Calculated properties

Calculations on VCrMnAl (space group F-43m) with r2SCAN meta-GGA yield a G of 116 GPa, a Young's modulus of elasticity of 269 GPa, a lateral contraction ratio ν of 0.16, a density of 5.86 g/cm^3, a bulk modulus B of 132 GPa and a universal anisotropy factor AU of 0.13.
Calculations on Y3Si (space group Pnma) with r2SCAN meta-GGA yield a G of 36.6 GPa, a Young's modulus of elasticity of 90.7 GPa, a lateral contraction ratio ν of 0.24, a density of 4.36 g/cm^3, a bulk modulus B of 57.2 GPa and a universal anisotropy factor AU of 0.26.
With r²SCAN+rVV10, we obtain for NaNbCl6 (sodium hexachloroniobate) (space group P21/c) a G of 7.5 GPa, a Young's modulus of elasticity of 19.2 GPa, a lateral contraction ratio ν of 0.28, a density of 2.72 g/cm^3, a bulk modulus B of 14.5 GPa and a universal anisotropy factor AU of 0.36.
Calculations on La4Mg3In (space group R-3m) with r²SCAN+rVV10 yield a G of 22 GPa and a Young's modulus of elasticity of 55 GPa.
With r2SCAN meta-GGA, we obtain for Hf2FeRu (space group P4/mmm) a G of 97.0 GPa, a Young's modulus of elasticity of 247 GPa, a lateral contraction ratio ν of 0.27, a density of 13.2 g/cm^3, a bulk modulus B of 183 GPa and a universal anisotropy factor AU of 0.40.
Calculations on YZnGe (space group P63/mmc) with r2SCAN meta-GGA yield a G of 61.8 GPa, a Young's modulus of elasticity of 149 GPa, a lateral contraction ratio ν of 0.21, a density of 6.24 g/cm^3, a bulk modulus B of 83.0 GPa and a universal anisotropy factor AU of 0.28.
With r2SCAN meta-GGA, we obtain for ScRuZn4 (space group F-43m) a G of 80.5 GPa, a Young's modulus of elasticity of 202 GPa, a lateral contraction ratio ν of 0.25, a density of 7.88 g/cm^3, a bulk modulus B of 137 GPa and a universal anisotropy factor AU of 0.00.
Calculations on LaPtO3 (space group C2/m) with r2SCAN meta-GGA yield a G of 44.1 GPa, a Young's modulus of elasticity of 121 GPa, a lateral contraction ratio ν of 0.38, a density of 9.32 g/cm^3, a bulk modulus B of 156 GPa and a universal anisotropy factor AU of 3.6.
Calculations on ZnInAsTe (space group R3m) with r²SCAN+rVV10 yield a G of 26.0 GPa, a Young's modulus of elasticity of 67.5 GPa, a lateral contraction ratio ν of 0.30, a density of 5.64 g/cm^3, a bulk modulus B of 55.6 GPa and a universal anisotropy factor AU of 0.72.
Calculations on SnSbTe3 (space group R3m) with r2SCAN meta-GGA yield a G of 8 GPa and a Young's modulus of elasticity of 22 GPa.
Calculations on BaNi2Cu (space group R-3m) with r2SCAN meta-GGA yield a G of 28.3 GPa, a Young's modulus of elasticity of 75.3 GPa, a lateral contraction ratio ν of 0.33, a density of 6.68 g/cm^3, a bulk modulus B of 70.5 GPa and a universal anisotropy factor AU of 6.4.
Calculations on Ni3Ru2Al6 (space group I4/mmm) with r2SCAN meta-GGA yield a G of 108 GPa and a Young's modulus of elasticity of 271 GPa.
Calculations on NaMn4Ge2 (space group P4/nmm) with r2SCAN meta-GGA yield a G of 32 GPa and a Young's modulus of elasticity of 76 GPa.
With r2SCAN meta-GGA, we obtain for Sc2Fe3Ga4 (space group Fmmm) a G of 46.8 GPa, a Young's modulus of elasticity of 122 GPa, a lateral contraction ratio ν of 0.31, a density of 6.43 g/cm^3, a bulk modulus B of 105 GPa and a universal anisotropy factor AU of 2.6.
Calculations on AlTaS4 (space group P2/m) with r²SCAN+rVV10 yield a G of 21.3 GPa, a Young's modulus of elasticity of 54.3 GPa, a lateral contraction ratio ν of 0.27, a density of 4.56 g/cm^3, a bulk modulus B of 29.8 GPa and a universal anisotropy factor AU of 10.
With r2SCAN meta-GGA, we obtain for TaW8 (space group I4/mmm) a G of 148 GPa and a Young's modulus of elasticity of 383 GPa.
With r2SCAN meta-GGA, we obtain for MgAgAuIn (space group F-43m) a G of 21.3 GPa, a Young's modulus of elasticity of 59.2 GPa, a lateral contraction ratio ν of 0.39, a density of 9.92 g/cm^3, a bulk modulus B of 91.2 GPa and a universal anisotropy factor AU of 13.
Calculations on BaLa3Te4 (space group Cmmm) with r²SCAN+rVV10 yield a G of 26.0 GPa, a Young's modulus of elasticity of 66.9 GPa, a lateral contraction ratio ν of 0.29, a density of 6.21 g/cm^3, a bulk modulus B of 52.5 GPa and a universal anisotropy factor AU of 3.5.
With r2SCAN meta-GGA, we obtain for Li5Mn3N3 (space group P-62m) a G of 62 GPa and a Young's modulus of elasticity of 145 GPa.
Calculations on BaTi2Nb2O6 (space group P4/mmm) with r2SCAN meta-GGA yield a G of 107 GPa and a Young's modulus of elasticity of 271 GPa.
With r2SCAN meta-GGA, we obtain for Y6Bi17MoO36 (space group P1) a G of 26 GPa and a Young's modulus of elasticity of 67 GPa.
Calculations on trirutile Cr2TeO6 with r2SCAN meta-GGA yield a G of 117 GPa and a Young's modulus of elasticity of 298 GPa.
With r2SCAN meta-GGA, we obtain for Fe3Ga5O12 (space group Pm) a G of 72 GPa and a Young's modulus of elasticity of 191 GPa.
With r2SCAN meta-GGA, we obtain for Y5MgIn3 (space group P63/mcm) a G of 37.8 GPa, a Young's modulus of elasticity of 92.8 GPa, a lateral contraction ratio ν of 0.23, a density of 5.44 g/cm^3, a bulk modulus B of 56.6 GPa and a universal anisotropy factor AU of 0.08.
Calculations on ZrFeAl4 (space group Pmma) with r2SCAN meta-GGA yield a G of 71.8 GPa, a Young's modulus of elasticity of 178 GPa, a lateral contraction ratio ν of 0.24, a density of 4.46 g/cm^3, a bulk modulus B of 113 GPa and a universal anisotropy factor AU of 0.39.
With r2SCAN meta-GGA, we obtain for Cu2BeSiS4 (space group Pmn21) a G of 46 GPa and a Young's modulus of elasticity of 119 GPa.
Calculations on CuAl (space group Pnma) with r2SCAN meta-GGA yield a G of 63.5 GPa, a Young's modulus of elasticity of 163 GPa, a lateral contraction ratio ν of 0.28, a density of 5.65 g/cm^3, a bulk modulus B of 119 GPa and a universal anisotropy factor AU of 0.87. In experiments on CuAl (body-centred orthorhombic), the Young's modulus is 138 GPa. In experiments on CuAl (η, C2/m), the density is 5.31 g/cm³.
With r²SCAN+rVV10, we obtain for Hg2AuGaTe4 (space group I-42m) a G of 16 GPa and a Young's modulus of elasticity of 43 GPa.
Calculations on La3PtNTe (space group P21/m) with r²SCAN+rVV10 yield a G of 19.9 GPa, a Young's modulus of elasticity of 51.8 GPa, a lateral contraction ratio ν of 0.30, a density of 6.84 g/cm^3, a bulk modulus B of 43.0 GPa and a universal anisotropy factor AU of 0.27.
With r2SCAN meta-GGA, we obtain for Mn6Fe7 (space group R-3m) a G of 83.2 GPa, a Young's modulus of elasticity of 202 GPa, a lateral contraction ratio ν of 0.21, a density of 7.17 g/cm^3, a bulk modulus B of 117 GPa and a universal anisotropy factor AU of 0.28.
Calculations on Hf5TaC6 (space group C2/m) with r2SCAN meta-GGA yield a G of 210 GPa, a Young's modulus of elasticity of 498 GPa, a lateral contraction ratio ν of 0.18, a density of 13 g/cm^3, a bulk modulus B of 262 GPa and a universal anisotropy factor AU of 0.01.
With r2SCAN meta-GGA, we obtain for MgPd2Cu (space group P4/mmm) a G of 45.6 GPa, a Young's modulus of elasticity of 123 GPa, a lateral contraction ratio ν of 0.35, a density of 8.79 g/cm^3, a bulk modulus B of 135 GPa and a universal anisotropy factor AU of 4.1.